Calculations on Hf2Si (dihafnium silicide) (space group I4/mcm, No. 140) with BEEF-vdW yield an electronic DOS in a window of about ±0.2 eV centered on the Fermi energy of 0.405 states/eV per atom.